{"formula": "rhombohedral Pb3SnS3Se", "sg": "R3m", "xc": "PET-MAD-S 1.6 (machine-learned potential)", "unit cell volume (hexagonal axes) [Å³]": 647.1, "number of formula units Z": 3, "volume per atom [Å³]": 26.96}